First-principles data

AgIrTi4 (space group P4/mmm), at 4 GPa by DFT-HSE06 => calculated bandgap 0.00 eV
BaO2Sr (space group R-3m) by r²SCAN+rVV10 => calculated bandgap 2.96 eV
Ag5F4I (space group I4/m), +2.25% biaxial strain in the (001) plane by M08-SO => calculated bandgap 4.29 eV
CsRbS4W (space group P21/m) by DFT-HSE06 => calculated bandgap 3.00 eV
Ag5Cl12In2 (space group C2/m) by r²SCAN+rVV10 => calculated bandgap 0.00 eV
AmLa3Li2O12Sb2 (space group P1) by DFT-HSE06 => calculated bandgap 3.43 eV
AsKSe2 (space group Cc), on the r2SCAN+rVV10 structure by r²SCANh => calculated bandgap 2.32 eV
SSe3W2 (space group P3m1) by r²SCAN-L => calculated bandgap 1.00 eV